| formula | space group | case | method | lowest barrier to long-range interstitial H migration with the HSE06 hybrid functional [eV] |
|---|---|---|---|---|
| TiMn$_{2}$Sr$_{6}$Ge$_{3}$O$_{18}$ | P-3m1, no. 164 | ion: H, by: interstitial, directions: 1 | a search for hops corrected in HSE06 (with a learned potential, which alone relaxed some or all structures) | 0.31 |